Computed values

* SrPtPb6 (No. 123): MACE-MPA-0 (machine-learned potential) bulk modulus B 38 GPa
* ScTlTe2O8 (No. 164): HSE06 calculated band gap Eg 4.47 eV
* AlGeP (No. 156): PBEsol hole effective mass (harmonic mean over directions) 0.160 mₑ, G_Hill 46.90 GPa, VRH Young's modulus 117.6 GPa, single-crystal elastic constant C11 151.7 GPa, single-crystal elastic constant C12 48.87 GPa
* Ag2ReCl7 (No. 15): r2SCAN+rVV10 calculated band gap Eg 0.00 eV
* BaMgZn4(11-20) slab (No. 191): r2SCAN surface formation energy 0.78 J m⁻²
* ordered Mg0.5Cd0.5 (No. 123): PBEsol theoretical density 5.49 g/cm3, formation energy with respect to competing phases 13 meV/atom, Fermi-level density of states 0.34 per eV per atom
* La4RuZn (C2/c): r2SCAN N(EF) 1.08 per eV per atom
* V6AuAs (No. 200): r2SCAN abs. cross section per particle volume (small sphere in water, 400–700 nm) 10 μm²/μm³, abs. cross section per particle volume (small sphere in water, 700–1350 nm) 3.1 μm²/μm³
* Ba2TbReO6 (No. 225): HSE06 (remark: 4f levels left out) calculated band gap Eg 0.73 eV
* Ba2CrO4 (Pnma), (100) surface, ending in O (out of BaO) over Ba (out of BaO) and Ba, from the bulk band edges: r2SCAN+U CBM depth below vacuum 0.91 eV
* half-Heusler TaCoSn: r2SCAN E_f -0.25 eV per atom
* La2Pt (No. 62): r2SCAN theoretical density 9.059 g/cm3, average nearest-neighbor distance ⟨dNN⟩ 2.902 Å, cell length a 7.388 Å, unit-cell edge length b 5.107 Å, unit cell dimension c 9.190 Å, average La-site bond length (first coordination sphere) 3.085 Å
* MgRh6Bi4 (No. 187): r2SCAN theoretical density 11.6 g/cm3
* Ca4In5Sn2 (No. 10): r2SCAN calculated band gap with SOC 0.00 eV
* Ti2Nb3Mo2 (No. 12): r2SCAN unscreened plasma energy of the conduction electrons 4.76 eV, smallest eigenvalue of the unscreened plasma frequency tensor 3.85 eV, lowest plasmon energy 10.60 eV, localised surface plasmon Q factor (−ε1/ε2) for 633 nm light 0.18, absorptance averaged over the solar spectrum in the opaque limit 33 %, luminous transmittance of a 10 nm thick film 18 %
* LiAgHg2Br6 (R-3): r2SCAN+rVV10 shifted to the HSE06 gap ordinary-ray index of refraction at a wavelength of 589 nm 2.35, refractive index along the c axis at 589 nm 1.96